Simulation summary

GGA-PBE predicts that zinc blende magnesium selenide has an energy relative to the rocksalt structure of -14.56 meV/atom.
WC predicts that rock salt silver chloride [Fm-3m, cubic] (started as P21/m) (remark: doubtful: it includes the strain energy of another functional's geometry) has an energy relative to the rocksalt structure of 0.11 meV/atom.
PBE+D3(BJ) gives wurtzite lithium iodide (remark: doubtful: it includes the strain energy of another functional's geometry) an energy relative to the rocksalt structure of 32.31 meV/atom.